DFT results

With a dielectric-dependent hybrid with spin–orbit coupling, we obtain for the SrHfxSn1−xO3 (x = 0.25)/PbHfO3 heterojunction, (001) orientation, at the in-plane lattice constant of SrHf0.25Sn0.75O3 a ΔEv (SrHf0.25Sn0.75O3 relative to PbHfO3) of -1.379 eV, a theoretical energy gap of SrHf0.25Sn0.75O3 of 5.275 eV and a theoretical energy gap of PbHfO3 of 3.492 eV.

With HSE06 with spin–orbit coupling, we obtain for GaN/In0.125Al0.875N on GaN(0001) (remark: this method failed a lab check: barrier for holes) a ΔEv (GaN relative to In0.125Al0.875N) of 0.464 eV.

Calculations on the β-Ga2O3/β-(InxGa1−x)2O3 (x = 0.125) heterojunction, (010) orientation, at the in-plane lattice constant of β-Ga2O3 with a dielectric-dependent hybrid with spin–orbit coupling (remark: this method failed a lab check: barrier for holes) yield a ΔEv (β-Ga2O3 relative to β-In0.25Ga1.75O3) of 0.043 eV.

Calculations on β-AlIn0.25Ga0.75O3/β-Ga2O3 on β-Ga2O3(010) with a dielectric-dependent hybrid with spin–orbit coupling (remark: this method failed a lab check: barrier for holes) yield a ΔEv (β-AlIn0.25Ga0.75O3 relative to β-Ga2O3) of -0.0690 eV.

With HSE06 with spin–orbit coupling, we obtain for Al0.6875Ga0.3125N/AlN on AlN(0001) (remark: this method failed a lab check: barrier for holes) a ΔEv (Al0.6875Ga0.3125N relative to AlN) of 0.279 eV.

Calculations on the GaN/AlxGa1−xN (x = 0.625) heterojunction, (10−10) orientation, at the in-plane lattice constant of GaN with HSE06 with spin–orbit coupling (remark: this method failed a lab check: barrier for holes) yield a ΔEv (GaN relative to Al0.625Ga0.375N) of 0.448 eV.

With a dielectric-dependent hybrid with spin–orbit coupling, we obtain for the AgNbxSb1−xO3 (x = 0.25)/LaAlxSc1−xO3 (x = 0.75) heterojunction, (001) orientation, at the in-plane lattice constant of SrTiO3 a ΔEv (AgNb0.25Sb0.75O3 relative to LaAl0.75Sc0.25O3) of 0.339 eV, a theoretical energy gap of AgNb0.25Sb0.75O3 of 2.290 eV and a theoretical energy gap of LaAl0.75Sc0.25O3 of 6.115 eV.

Calculations on the β-Al1.5In0.25Ga0.25O3/β-(AlxGa1−x)2O3 (x = 0.25) heterojunction, (−201) orientation, at the in-plane lattice constant of β-Al0.5Ga1.5O3 with a dielectric-dependent hybrid with spin–orbit coupling (remark: this method failed a lab check: barrier for holes) yield a ΔEv (β-Al1.5In0.25Ga0.25O3 relative to β-Al0.5Ga1.5O3) of -0.112 eV.

With HSE06 with spin–orbit coupling, we obtain for the AlN/AlxGa1−xN (x = 0.125) heterojunction, (0001) orientation, at the in-plane lattice constant of AlN (remark: this method failed a lab check: barrier for holes) a ΔEv (AlN relative to Al0.125Ga0.875N) of -0.768 eV.

Calculations on the CaHfO3/BaTiO3 heterojunction, (001) orientation, at the in-plane lattice constant of PrScO3 with a dielectric-dependent hybrid with spin–orbit coupling yield a ΔEv (CaHfO3 relative to BaTiO3) of -0.740 eV, a theoretical energy gap of CaHfO3 of 6.637 eV and a theoretical energy gap of BaTiO3 of 3.127 eV.

Calculations on the β-AlGaO3/β-(AlxGa1−x)2O3 (x = 0.375) heterojunction, (−201) orientation, at the in-plane lattice constant of β-AlGaO3 with a dielectric-dependent hybrid with spin–orbit coupling (remark: this method failed a lab check: barrier for holes) yield a ΔEv (β-AlGaO3 relative to β-Al0.75Ga1.25O3) of -0.075 eV.

Calculations on the AlxGa1−xN (x = 0.1875)/In0.25Al0.125Ga0.625N heterojunction, (10−10) orientation, at the in-plane lattice constant of Al0.1875Ga0.8125N with HSE06 with spin–orbit coupling (remark: this method failed a lab check: barrier for holes) yield a ΔEv (Al0.1875Ga0.8125N relative to In0.25Al0.125Ga0.625N) of -0.350 eV.

Calculations on the AlxGa1−xN (x = 0.4375)/AlN heterojunction, (10−10) orientation, at the in-plane lattice constant of AlN with HSE06 with spin–orbit coupling (remark: this method failed a lab check: barrier for holes) yield a ΔEv (Al0.4375Ga0.5625N relative to AlN) of 0.528 eV.

Calculations on the CaZrO3/LaScxLu1−xO3 (x = 0.5) heterojunction, (001) orientation, at the in-plane lattice constant of CaZrO3 with a dielectric-dependent hybrid with spin–orbit coupling yield a ΔEv (CaZrO3 relative to LaSc0.5Lu0.5O3) of -0.923 eV, a theoretical energy gap of CaZrO3 of 6.155 eV and a theoretical energy gap of LaSc0.5Lu0.5O3 of 6.335 eV.

With HSE06 with spin–orbit coupling, we obtain for the AlAs1−xSbx (x = 0.1875)/Ge heterojunction, (110) orientation, at the in-plane lattice constant of Ge a ΔEv (AlAs0.8125Sb0.1875 relative to Ge) of -0.828 eV, a theoretical energy gap of AlAs0.8125Sb0.1875 of 1.399 eV and a theoretical energy gap of Ge of 0.716 eV.

Calculations on the SrSnO3/KNbxSb1−xO3 (x = 0.5) heterojunction, (001) orientation, at the in-plane lattice constant of SrSnO3 with a dielectric-dependent hybrid with spin–orbit coupling yield a ΔEv (SrSnO3 relative to KNb0.5Sb0.5O3) of -0.349 eV, a theoretical energy gap of SrSnO3 of 4.281 eV and a theoretical energy gap of KNb0.5Sb0.5O3 of 4.097 eV.

With HSE06 with spin–orbit coupling, we obtain for the ZnTe/AlAs1−xSbx (x = 0.75) heterojunction, (110) orientation, at the in-plane lattice constant of GaSb a ΔEv (ZnTe relative to AlAs0.25Sb0.75) of -0.317 eV, a theoretical energy gap of ZnTe of 1.953 eV and a theoretical energy gap of AlAs0.25Sb0.75 of 1.462 eV.

With HSE06 with spin–orbit coupling, we obtain for the ZnSe1−xTex (x = 0.3125)/Ge heterojunction, (110) orientation, at the in-plane lattice constant of GaAs a ΔEv (ZnSe0.6875Te0.3125 relative to Ge) of -0.994 eV, a theoretical energy gap of ZnSe0.6875Te0.3125 of 1.943 eV and a theoretical energy gap of Ge of 0.711 eV.

Calculations on the Ca0.5Pb0.5Zr0.5Hf0.5O3/KTaO3 heterojunction, (001) orientation, at the in-plane lattice constant of Ca0.5Pb0.5Zr0.5Hf0.5O3 with a dielectric-dependent hybrid with spin–orbit coupling yield a ΔEv (Ca0.5Pb0.5Zr0.5Hf0.5O3 relative to KTaO3) of 0.893 eV, a theoretical energy gap of Ca0.5Pb0.5Zr0.5Hf0.5O3 of 4.48 eV and a theoretical energy gap of KTaO3 of 3.62 eV.